Computed values

At the r2SCAN+rVV10, harmonic, at constant volume level, RbTlSe2 [I4/mcm] (element: Rb) shows a CV(298 K) from r2SCAN harmonic phonons of 97.2 J/(mol K).
At the r2SCAN, harmonic level, tetragonal ScZr2NbC4 [I4/mmm] shows a ratio of the frequencies just above and just below the lowest phonon gap in r2SCAN (1 for a gapless spectrum) of 1.02, an E_ZPE (r2SCAN) of 71.0 meV atom⁻¹ and a DFT (r2SCAN) vibrational entropy at T = 298 K of 132.8 J/(mol K).
At the r2SCAN, harmonic, at constant volume level, tetragonal ThB2C2 [P4/mbm] shows a CV(298 K) from r2SCAN harmonic phonons of 74.0 J/(mol K).
At the r2SCAN, quasi-harmonic to first order, at constant pressure level, hexagonal ZrMoP [P-62m] shows a heat capacity at constant pressure at room temperature (r2SCAN) of 68.1 J/(mol K).
According to a learned potential, quasi-harmonic to first order, at constant pressure, on a structure that the potential relaxed and DFT didn't, NaBa2LuSi2O8 [C2/c] has a MLIP-predicted specific heat at constant pressure at room temperature of 265 J/(mol K).
According to a learned potential, quasi-harmonic to first order, at constant pressure, on a structure that the potential relaxed and DFT didn't, LiAuTe [F-43m] has a MLIP-predicted specific heat at constant pressure at room temperature of 74.1 J/(mol K).
Measurements on InP (F-43m) find a linear thermal expansion coefficient of 4.56 10⁻⁶/K, a Grüneisen parameter of 0.6 (high-temperature value, thermal expansion) and a heat capacity of 46.95 J/(mol K) (298 K). Measurements on InP (cubic, F-43m) find a linear thermal expansion coefficient of 4.75 10⁻⁶/K (single crystal, 300 K). Measurements on InP (sphalerite, F-43m) find a linear thermal expansion coefficient of 4.6 10⁻⁶/K (300 K). At the PBEsol level, WZ InP shows a frequency of the lowest Γ-point optical mode (negative values denote imaginary frequencies) of 51.45 cm⁻¹, an isotropically averaged linear thermal expansion coefficient (TEC) at room temperature of 4.239 10⁻⁶/K, a linear thermal expansivity normal to the c-axis at room temperature of 4.117 10⁻⁶/K, a linear expansion coefficient α∥c at room temperature of 4.481 10⁻⁶/K, a macroscopic Grüneisen parameter at room temperature of 0.571 and a heat capacity at constant pressure (300 K) of 45.34 J/(mol K).
As measured, CsCl (CsCl type, Pm-3m) has a Grüneisen parameter of 2.027 (293 K). As measured, CsCl (Pm-3m) has a linear thermal expansion coefficient of 53 10⁻⁶/K, a heat capacity of 52.48 J/(mol K) (300 K) and a standard entropy of 101 J/(mol K) (298 K). At the PBEsol level, beta-CsCl shows an isotropically averaged linear thermal expansion coefficient (TEC) at room temperature of 35.50 10⁻⁶/K, a macroscopic Grüneisen parameter at room temperature of 1.595, a heat capacity at constant pressure (300 K) of 51.72 J/(mol K) and an entropy at 298.15 K of 104.50 J/(mol K).
At the PBEsol, harmonic level, KAgBi2S4 [Cmc21] shows a phonon entropy at 298 K calculated with the PBEsol functional of 328.0 J/(mol K), a PBEsol-calculated frequency of the lowest-lying cell-doubling phonon (negative for an unstable mode) of 15 cm⁻¹, a highest Γ-point phonon frequency without LO-TO splitting (PBEsol) of 272 cm⁻¹, a centroid of the PBEsol phonon density of states of 137 cm⁻¹, an E_ZPE from PBEsol phonons of 25.4 meV atom⁻¹ and a PBEsol first phonon gap edge ratio (upper/lower, 1 if gapless) of 1.
According to PBEsol, Cu3Au-type Pt3Zn has an isotropically averaged linear thermal expansion coefficient (TEC) at room temperature of 9.739 10⁻⁶/K, a macroscopic Grüneisen parameter at room temperature of 2.570, a heat capacity at constant pressure (300 K) of 100.80 J/(mol K) and an entropy at 298.15 K of 158.36 J/(mol K).
As measured, NaBF4 (orthorhombic, Cmcm) has a standard entropy of 145.3 J/(mol K) (298 K). According to PBEsol, harmonic, tetragonal NaBF4 [I4_1/a] has a PBEsol first phonon gap edge ratio (upper/lower, 1 if gapless) of 1.51, an E_ZPE from PBEsol phonons of 74.3 meV atom⁻¹ and a phonon entropy at 298 K calculated with the PBEsol functional of 142.2 J/(mol K).
At the PET-OMAD-S (machine-learned potential) level, rhombohedral Ta2AlB6 [R-3m] shows an isotropically averaged linear thermal expansion coefficient (TEC) at room temperature of 7.474 10⁻⁶/K, a macroscopic Grüneisen parameter at room temperature of 1.722, a heat capacity at constant pressure (300 K) of 150.03 J/(mol K) and an entropy at 298.15 K of 135.81 J/(mol K).
According to PBEsol, harmonic, at constant volume, tetragonal CaPtGe [I4_1md] has a harmonic lattice specific heat at 298 K computed with the PBEsol functional of 71.4 J/(mol K).
At the PBEsol level, rock salt ScSb (P = 4.5 GPa) shows an isotropically averaged linear thermal expansion coefficient (TEC) at room temperature of 8.613 10⁻⁶/K, a macroscopic Grüneisen parameter at room temperature of 1.367, a heat capacity at constant pressure (300 K) of 47.68 J/(mol K) and an entropy at 298.15 K of 67.50 J/(mol K).
At the a learned potential, harmonic, at constant volume, on a structure that the potential relaxed and DFT didn't level, monoclinic ReOCl3 [C2/m] shows a harmonic phonon heat capacity at 298 K calculated with a machine-learned potential of 108.0 J/(mol K).
At the PET-OMAD-S (machine-learned potential) level, In2ScN3 [P-3m1] shows an entropy at 298.15 K of 130.68 J/(mol K).